First-principles data

Ge1 Ir2 Si1 Sr1 (space group P4/nmm, tetragonal) by r2SCAN → quadrupole coupling size (Ge) 30.9 MHz, highest NQR line (Ge) 5.15 MHz, field gradient Vzz (Si) -2.05 ×10²¹ V/m², field gradient's asymmetry (Si) 0.00
TlBiCuCl6 (space group C2) by r2SCAN+rVV10 → nearest neighbours (Cu–Cl) 2.29 Å, nearest neighbours (Bi–Cl) 2.62 Å, nearest neighbours (Tl–Cl) 3.09 Å
Al1 Pt2 Sb1 Ti2(1 0 1) surface (space group I-42d, tetragonal), Pt termination above TiSb and, on the other side, TiSb termination above Pt by r2SCAN → mean surface energy 1.86 J/m², filled surface states above valence top 0.33 eV, empty surface states below conduction bottom 0.47 eV, mean tensile surface stress averaged over directions 1.9 N/m
SrLaNi2Ge4 (space group Amm2) by r2SCAN → interband ε2 (3 eV) 12, interband ε2 (5 eV) 8.2
m-MgB$_{12}$C$_2$ by r2SCAN → field gradient Vzz (Mg) -2.27 ×10²¹ V/m², field gradient's asymmetry (Mg) 0.10, quadrupole coupling size (Mg) 10.9 MHz, highest NQR line (Mg) 3.27 MHz, field gradient Vzz (C) 0.70 ×10²¹ V/m², field gradient's asymmetry (C) 0.47
amorphous NbBaTeO$_x$ (Nb:Ba:Te = 32:9:59) by r2SCAN+rVV10 (remark: a learned potential made the glass) → mean Born charge (Ba) 2.96 e, mean Born charge (Nb) 6.24 e, mean Born charge (O) -2.28 e, mean Born charge (Te) 4.18 e
F2 I2 O6 Sn1 (space group P2$_1$, monoclinic) by r2SCAN+rVV10 shifted to the HSE06 gap → onset of direct absorption at 1 per μm 5.14 eV, calculated onset above band gap 0.17 eV, onset of direct absorption at 10 per μm 5.42 eV, direct absorption at 589 nm 0.00 per μm, efficiency of an ideal solar cell 0.5 μm thick by direct absorption 0.0 %
Cd1 Mg1 Te2 (space group Pmc2$_1$, orthorhombic), Cd self-interstitial (Cd$_{i}$) by r2SCAN+rVV10 with HSE06 band edges (remark: further charges may be stable) → zero phonon line (hole capture at charge 0) 1.39 eV, relaxation energy (hole capture at charge 0) 0.25 eV, mean phonon energy (hole capture at charge 0) 21 meV, lower bound on the Huang Rhys factor (hole capture at charge 0) 12.1, classical barrier to nonradiative capture (hole capture at charge 0) 1.29 eV, emission peak if radiative (hole capture at charge 0) 1.14 eV
Li2SrSnS4 (space group I-42m) by r2SCAN (remark: signs depend on the cell's orientation) → Pockels coefficient (r63) 2.28 pm/V, Pockels coefficient (r41) 1.77 pm/V
Ag1 Cd1 Cu1 Se4 Sn1 (space group I-4, tetragonal), antisite Ag on the Cd sublattice (Ag$_{Cd}$) by r2SCAN+rVV10 with HSE06 band edges → unpaired electrons (charge 0) 1, unpaired electrons (charge -1) 0.00
C12H15N5O3 (space group P-1) by r2SCAN+rVV10 → mean Bader charge (C) 0.67 e, mean Bader charge (H) 0.13 e, mean Bader charge (O) -1.24 e, mean Bader charge (N) -1.26 e
Ag1 Ru1 Ti4 (space group P4/mmm, tetragonal) by r2SCAN → volume 16.2 Å³/atom